Simulation summary

Within hybrid DFT (HSE06), Li$_2$CrO$_3$ [C2/c] is found to have a maximum absolute site-projected moment within Cr spheres of 1.58 Bohr magnetons.

Within hybrid DFT (HSE06), NiPt(BO$_3$)$_2$ [R-3] is found to have a maximum absolute site-projected moment within Ni spheres of 1.74 Bohr magnetons.

Ac$_3$Zn$_2$CoO$_9$ [P-3m1] was studied in hybrid DFT (HSE06), where its maximum absolute site-projected moment within Co spheres equals 1.11 Bohr magnetons and its maximum absolute site-projected moment within O spheres equals 0.26 Bohr magnetons.

Ni$_3$Mn$_2$V(PO$_4$)$_6$ [R3] was studied in hybrid DFT (HSE06), where its maximum absolute site-projected moment within Mn spheres equals 4.17 Bohr magnetons, its maximum absolute site-projected moment within Ni spheres equals 1.71 Bohr magnetons and its maximum absolute site-projected moment within O spheres equals 0.10 Bohr magnetons.

Within hybrid DFT (HSE06), LiPa$_8$S$_{17}$ [C2/m] is found to have a maximum absolute site-projected moment within Pa spheres of 0.88 Bohr magnetons.

Within hybrid DFT (HSE06), NiSbS [Pmn2$_1$] is found to have a maximum absolute site-projected moment within Ni spheres of 1.02 Bohr magnetons.

Within hybrid DFT (HSE06), Ag$_7$CrF$_{12}$ [R-3] is found to have a maximum absolute site-projected moment within Cr spheres of 2.40 Bohr magnetons, a maximum absolute site-projected moment within Ag spheres of 0.21 Bohr magnetons and a maximum absolute site-projected moment within F spheres of 0.11 Bohr magnetons.

Within hybrid DFT (HSE06), Pb$_2$MnSnCl$_8$ [P2/m] is found to have a maximum absolute site-projected moment within Mn spheres of 4.51 Bohr magnetons.

Within hybrid DFT (HSE06), TlCoTc2O8 [C2/m] is found to have a maximum absolute site-projected moment within Co spheres of 2.53 Bohr magnetons and a maximum absolute site-projected moment within Tc spheres of 0.20 Bohr magnetons.

C12H12Cl4CuN2 [P-1] was studied in hybrid DFT (HSE06), where its maximum absolute site-projected moment within Cu spheres equals 0.63 Bohr magnetons.

Within hybrid DFT (HSE06), RbAg$_7$Br$_{12}$ [Im-3] is found to have a maximum absolute site-projected moment within Ag spheres of 0.24 Bohr magnetons and a maximum absolute site-projected moment within Br spheres of 0.19 Bohr magnetons.

Within hybrid DFT (HSE06), Sr2MnIrO6 [I4/m] is found to have a maximum absolute site-projected moment within Mn spheres of 3.30 Bohr magnetons, a maximum absolute site-projected moment within Ir spheres of 0.90 Bohr magnetons and a maximum absolute site-projected moment within O spheres of 0.21 Bohr magnetons.

Within hybrid DFT (HSE06), Ca$_3$Co$_2$Si$_4$O$_{14}$ [Cm] is found to have a maximum absolute site-projected moment within Co spheres of 2.95 Bohr magnetons and a maximum absolute site-projected moment within O spheres of 0.17 Bohr magnetons.

Within hybrid DFT (HSE06), AcNiReO$_6$ [P312] is found to have a maximum absolute site-projected moment within Ni spheres of 1.69 Bohr magnetons.

Na(O$_2$)$_2$ [P4/mbm] was studied in hybrid DFT (HSE06), where its maximum absolute site-projected moment within O spheres equals 0.46 Bohr magnetons.

Within hybrid DFT (HSE06), SmMoO$_4$ [C2/c] (remark: 4f moments left out) is found to have a maximum absolute site-projected moment within Mo spheres of 0.47 Bohr magnetons.

Within hybrid DFT (HSE06), PbAc$_2$NiO$_6$ [C2/m] is found to have a maximum absolute site-projected moment within Ni spheres of 1.69 Bohr magnetons.

Within hybrid DFT (HSE06), Cs$_2$RbCeF$_6$ [P2$_1$/c] is found to have a maximum absolute site-projected moment within Ce spheres of 0.93 Bohr magnetons.

Within hybrid DFT (HSE06), Fe$_2$Cr(PO$_4$)$_3$ [R-3c] is found to have a maximum absolute site-projected moment within Fe spheres of 4.01 Bohr magnetons and a maximum absolute site-projected moment within Cr spheres of 2.54 Bohr magnetons.

CoPbK2O4 [I-4, no. 82] was studied in hybrid DFT (HSE06), where its maximum absolute site-projected moment within Co spheres equals 2.50 Bohr magnetons.

Na$_3$Ag$_3$CoCl$_8$ [R-3m] was studied in hybrid DFT (HSE06), where its maximum absolute site-projected moment within Co spheres equals 2.71 Bohr magnetons.

NaCa$_2$TiCl$_8$ [P2/m] was studied in hybrid DFT (HSE06), where its maximum absolute site-projected moment within Ti spheres equals 0.83 Bohr magnetons.

Ca3Fe2W2O12 [R3m] was studied in hybrid DFT (HSE06), where its maximum absolute site-projected moment within Fe spheres equals 4.05 Bohr magnetons and its maximum absolute site-projected moment within O spheres equals 0.11 Bohr magnetons.

Bi$_{11}$Co$_2$O$_{20}$ [P1] was studied in hybrid DFT (HSE06), where its maximum absolute site-projected moment within Co spheres equals 3.01 Bohr magnetons and its maximum absolute site-projected moment within O spheres equals 0.45 Bohr magnetons.